DFT results

1. ScMgZr2 (P4/mmm, tetragonal): DFT-r2SCAN cell volume V (Z = 1) 92.12 Å³, volume per atom 23.03 Å³
2. Ta2CuPtPd12 (I4/mmm, tetragonal): DFT-HSE06 cell volume V (32 atoms) 477.2 Å³
3. CaPd2H (I4/mmm): DFT-r2SCAN cell volume V 119.8 Å³, number of formula units Z 2
4. La10OSe14 (I41/acd, tetragonal): MS2 cell volume V (Z = 8) 5306 Å³
5. Ti6Al2H (P-3m1, trigonal): DFT-r2SCAN cell volume V 133.6 Å³, number of formula units Z 1
6. LiGaSSe (I212121): PET-OMAD-S+D3(BJ) (machine-learned potential) cell volume V 325.6 Å³, number of atoms in the cell 16
7. L10 MnIr: DFT-r2SCAN cell volume V 27.10 Å³, number of formula units Z 1, volume per atom 13.55 Å³
8. Cs2Rb6KF (P1, triclinic): DFT-r2SCAN cell volume V 824.0 Å³, number of formula units Z 1, volume per atom 82.40 Å³